| Formula | Space group | Case | Functional | Remark | Result |
|---|---|---|---|---|---|
| hexagonal cadmium telluride | P6_422 | interstitial Te (Te_i), under the most favorable growth conditions for the defect | r2SCAN+rVV10 with HSE06 band edges | - | formation energy with Fermi level at valence band top (charge +2) 0.93 eV; formation energy with Fermi level at valence band top (charge +1) 1.21 eV; formation energy with Fermi level at valence band top (charge 0) 1.11 eV |
| olivine-type Mg2SiSe4 | - | interstitial Se (Se_i), under the most favorable growth conditions for the defect | r2SCAN with HSE06 band edges | - | formation energy with Fermi level at valence band top (charge -2) 6.59 eV |
| CaSeO4 | I41/a | Er on Ca's site, in equilibrium with the phases into which the crystal would decompose | r2SCAN with HSE06 band edges | further charges may be stable | formation energy with Fermi level at valence band top (charge +1) -2.38 eV |
| orthorhombic CoSbS3 | Pnma | Co vacancy (VCo), under the most favorable growth conditions for the defect | r2SCAN with HSE06 band edges | further charges may be stable | formation energy with Fermi level at valence band top (charge +3) 2.33 eV; formation energy with Fermi level at valence band top (charge +2) 1.40 eV; formation energy with Fermi level at valence band top (charge +1) 1.57 eV; formation energy with Fermi level at valence band top (charge 0) 1.71 eV; formation energy with Fermi level at valence band top (charge -1) 2.07 eV; formation energy with Fermi level at valence band top (charge -3) 3.38 eV |
| Ca8AsP3I4 | R-3m | P vacancy, in the growth that favours it most | r2SCAN+rVV10 with HSE06 band edges | further charges may be stable | formation energy with Fermi level at valence band top (charge +3) -2.23 eV; formation energy with Fermi level at valence band top (charge +2) -2.30 eV; formation energy with Fermi level at valence band top (charge +1) -1.35 eV |
| monoclinic C6H4Ag2N2O5 | P2_1/c | H vacancy (VH), Wyckoff 4e, x = 0.16, y = 0.51, z = 0.37, equilibrated with the competing phases the compound would decompose into | r2SCAN+rVV10 with HSE06 band edges | - | formation energy with Fermi level at valence band top (charge +1) 0.82 eV; formation energy with Fermi level at valence band top (charge 0) 1.39 eV; formation energy with Fermi level at valence band top (charge -1) 2.97 eV |
| orthorhombic Sr4RhTaO8 (strontium rhodium tantalum oxide) | Cmmm | Rh vacancy (VRh), under the most favorable growth conditions for the defect | r2SCAN with HSE06 band edges | further charges may be stable | formation energy with Fermi level at valence band top (charge -2) 4.52 eV; formation energy with Fermi level at valence band top (charge -3) 5.59 eV |
| rhombohedral AuOF | R-3 | Cl substituting for F (ClF), at the chemical potentials of the host's decomposition phases | r2SCAN with HSE06 band edges | - | formation energy with Fermi level at valence band top (charge +1) 0.36 eV; formation energy with Fermi level at valence band top (charge 0) 0.64 eV |
| anti-bixbyite magnesium phosphide | - | Zn substituting for Mg (ZnMg), under the most favorable growth conditions for the defect | r2SCAN with HSE06 band edges | - | formation energy with Fermi level at valence band top (charge +2) 0.52 eV; formation energy with Fermi level at valence band top (charge 0) 0.24 eV |
| tetragonal AgZn2GaSe4 (silver zinc gallium selenide) | I-42m | Ag-on-Zn antisite (AgZn), under the most favorable growth conditions for the defect | r2SCAN with HSE06 band edges | - | formation energy with Fermi level at valence band top (charge -1) 1.12 eV |
| rhombohedral CsRbPtH2 (cesium rubidium platinum hydride) | R3m | Pt vacancy (VPt), under the most favorable growth conditions for the defect | r2SCAN+rVV10 with HSE06 band edges | - | formation energy with Fermi level at valence band top (charge +2) -1.55 eV; formation energy with Fermi level at valence band top (charge +1) -0.49 eV; formation energy with Fermi level at valence band top (charge 0) 0.86 eV |
| monoclinic MgCa2Li4Si2N6 | C2/m | Mg-on-Li antisite (MgLi), under the most favorable growth conditions for the defect | r2SCAN with HSE06 band edges | further charges may be stable | formation energy with Fermi level at valence band top (charge +1) -1.89 eV |
| rhombohedral strontium titanate | R-3c | F substituting for O (FO), under the most favorable growth conditions for the defect | r2SCAN with HSE06 band edges | By its imaginary polar vibration the perfect crystal would distort at 0 K, and these numbers are for the undistorted form | formation energy with Fermi level at valence band top (charge +1) -3.24 eV; formation energy with Fermi level at valence band top (charge 0) 0.16 eV |
| tetragonal TiSn2O4 (titanium tin oxide) | P4_2/mbc | interstitial Sn (Sn_i), under the most favorable growth conditions for the defect | r2SCAN with HSE06 band edges | further charges may be stable | formation energy with Fermi level at valence band top (charge 0) 3.82 eV |
| double perovskite YBa2SbO6 | - | Y vacancy (VY), under the most favorable growth conditions for the defect | r2SCAN with HSE06 band edges | - | formation energy with Fermi level at valence band top (charge +1) 3.21 eV; formation energy with Fermi level at valence band top (charge 0) 4.50 eV; formation energy with Fermi level at valence band top (charge -2) 6.82 eV; formation energy with Fermi level at valence band top (charge -3) 8.08 eV |
| rhombohedral ordered Ga0.25Al1.75O3 | R-3 | Ga vacancy (VGa), under the most favorable growth conditions for the defect | r2SCAN with HSE06 band edges | - | formation energy with Fermi level at valence band top (charge +1) 5.06 eV; formation energy with Fermi level at valence band top (charge -2) 9.33 eV; formation energy with Fermi level at valence band top (charge -3) 12.69 eV |